Calculated properties

* niobium(IV) oxide (NbO₂) in P2/c, monoclinic, holes in the valence band: r2SCAN+SOC (remark: The undoped crystal's own electrons and holes change the coefficient by 10 μV/K or more up to 10²¹ per cm³ at 300 K, up to 10²¹ at 600 K and up to 10²¹ at 900 K, and the second set's often at heavier doping and lower temperature too. Those values, of which some even have their sign reversed, hang on the overlap, and on giving electrons and holes the same relaxation time. r2SCAN can close a real gap) Seebeck coefficient at 300 K (doping 1e+18 per cm³) 8 μV/K, Seebeck coefficient at 300 K (doping 1e+19 per cm³) 8 μV/K, Seebeck coefficient at 300 K (doping 1e+20 per cm³) 10 μV/K, Seebeck coefficient at 300 K (doping 1e+21 per cm³) 15 μV/K
* BaYS₂F in P4/mmm, tetragonal, holes in the valence band: r2SCAN+SOC Seebeck coefficient at 300 K (doping 1e+18 per cm³) 470 μV/K, Seebeck coefficient at 300 K (doping 1e+19 per cm³) 276 μV/K, Seebeck coefficient at 300 K (doping 1e+20 per cm³) 113 μV/K, Seebeck coefficient at 300 K (doping 1e+21 per cm³) 52 μV/K
* Sr6CaZr(BO3)6 in R-3, holes: r2SCAN+SOC (remark: The holes are so heavy that they may hop rather than move in bands, which the calculation assumes) Seebeck coefficient at 300 K (doping 1e+18 per cm³) 766 μV/K, Seebeck coefficient at 300 K (doping 1e+19 per cm³) 567 μV/K, Seebeck coefficient at 300 K (doping 1e+20 per cm³) 368 μV/K, Seebeck coefficient at 300 K (doping 1e+21 per cm³) 164 μV/K
* BaLaCuSeS₂ in Cmcm, orthorhombic, holes in the valence band: r2SCAN+SOC Seebeck coefficient at 300 K (doping 1e+18 per cm³) 542 μV/K, Seebeck coefficient at 300 K (doping 1e+19 per cm³) 348 μV/K, Seebeck coefficient at 300 K (doping 1e+20 per cm³) 182 μV/K, Seebeck coefficient at 300 K (doping 1e+21 per cm³) 84 μV/K
* Sr2AuAs in Fm-3m, holes: HSE06+SOC Seebeck coefficient at 300 K (doping 1e+18 per cm³) 448 μV/K, Seebeck coefficient at 300 K (doping 1e+19 per cm³) 255 μV/K, Seebeck coefficient at 300 K (doping 1e+20 per cm³) 99 μV/K, Seebeck coefficient at 300 K (doping 1e+21 per cm³) 51 μV/K
* CaAl₂As₂O₇ in R32, rhombohedral, electrons as charge carriers: HSE06+SOC Seebeck coefficient at 300 K (doping 1e+18 per cm³) -645 μV/K, Seebeck coefficient at 300 K (doping 1e+19 per cm³) -447 μV/K, Seebeck coefficient at 300 K (doping 1e+20 per cm³) -249 μV/K, Seebeck coefficient at 300 K (doping 1e+21 per cm³) -66 μV/K
* alpha-cristobalite aluminum orthophosphate, electrons as charge carriers: r2SCAN+SOC Seebeck coefficient at 300 K (doping 1e+18 per cm³) -416 μV/K, Seebeck coefficient at 300 K (doping 1e+19 per cm³) -224 μV/K, Seebeck coefficient at 300 K (doping 1e+20 per cm³) -74 μV/K
* Sn2B2O5 in P1, electrons: HSE06+SOC Seebeck coefficient at 300 K (doping 1e+18 per cm³) -534 μV/K, Seebeck coefficient at 300 K (doping 1e+19 per cm³) -338 μV/K, Seebeck coefficient at 300 K (doping 1e+20 per cm³) -156 μV/K, Seebeck coefficient at 300 K (doping 1e+21 per cm³) -49 μV/K